Calculated properties

## Au$_{2}$BaO$_{8}$Sr$_{4}$ (space group I4/mmm)
an optimally tuned hybrid with spin-orbit coupling results
calculated energy gap: 3.50 eV

## cubic YPt$_{3}$(100)/cubic ZnS(110) junction
r2SCAN+rVV10 results
remark: this method failed a lab check: work of separation
work of separation: 1.71 J/m^2

## F$_{4}$SrZn (space group P2$_{1}$/c)
r²SCAN results
electric field gradient (EFG) V$_{zz}$ at strontium nuclei: -6.94 ×10²¹ V/m²
Sr-site field-gradient asymmetry parameter: 0.95
magnitude of e²qQ/h at the Sr site: 51.2 MHz
position of the highest-frequency peak in the strontium NQR spectrum: 7.87 MHz
electric field gradient (EFG) V$_{zz}$ at zinc nuclei: -7.24 ×10²¹ V/m²
Zn-site field-gradient asymmetry parameter: 0.91

## CoPtF6 (space group P-31c), at 300 K
r2SCAN+U results
κ$_{lat}$: 6.3 W/m-K
k$_{L}$ (no isotope scattering): 6.3 W/m-K
lattice thermal conductivity κ$_{L}$ for 100 nm grains: 4.5 W/m-K
lattice thermal diffusivity α$_{L}$: 2.2 mm²/s
isochoric heat capacity per unit volume: 2.82 MJ/(m³ K)
heat-capacity-weighted anharmonic phonon linewidth as a percentage of frequency: 2.3